Computed values

Crystal, Method, CBO (top layer relative to the bottom layer) [eV]
vertical InSe/SnSe2 heterostructure of monolayers, r2SCAN+rVV10 with HSE06 band edges, 0.952
vertical BiOCl/MgAl2S4 heterostructure of monolayers, r2SCAN+rVV10 with HSE06 band edges, -1.79
vertical MoSeS/HfSe2 heterostructure of monolayers, r2SCAN+rVV10 with HSE06 band edges, 0.389
vertical PtS2/PtSSe heterostructure of monolayers, r2SCAN+rVV10 with HSE06 band edges, -0.290